Computed values

We ran DFT (r2SCAN) on orthorhombic K₂P₄O₁₁ in Pba2, No. 32 and found that its mean atomic volume is 15.4 Å^3/atom.